crystal, space group, system, theory, computed band gap [eV]
Cu5Ge, Cmmm, -, HSE, 0.0
Sc3OS, Cmcm, -, r²SCAN, 0.0
Pd9Al2Bi, P4/mmm, -, r²SCAN, 0.0
strontium nitride fluoride, I4_1/amd, -, HSE, 2.0
Ta3S4, P6_3/m, -, HSE, 0.0
ordered SrRu2GeAs0.5P0.5, Amm2, (100) plane strained biaxially by +2%, MGGAC, 0.0
CuB6AsSe, Pmna, -, r²SCAN, 0.4
Cs2K4Zn2O5, C2/m, -, HSE, 3.1
Al2Se5, I4/m, uniaxial [100] strain of -2%, HSE, 2.3
Y2Ag2Cd3, C2/m, -, HSE, 0.0
Li3PaO4, I4/mmm, -, HSE, 5.1
Hf2ZrSe4Te2, Cm, pressurized to 6 GPa, r2SCAN+D3(BJ), 0.0